We ran DFT (PBEsol) on Mg4IrRhSn2 in P-6m2 and found that its B_0 is 96 GPa.
When CoGaO3 in C2/m is calculated with DFT (r2SCAN), the calculated density is 6.04 g/cm³, the formation energy ΔE_cp relative to the most competing phases is 58 meV/atom and the cohesive energy is 4.87 eV/atom.